DFT results

With PBEsol+DMFT, we obtain for Fe2Ga3 (P-3m1, trigonal) a Sommerfeld coefficient γ of 72.55 mJ/(mol K²).
With PBEsol+DMFT, we obtain for ordered Hf0.5Ti0.5Ag (P4mm, tetragonal) a Sommerfeld coefficient γ of 3.034 mJ/(mol K²).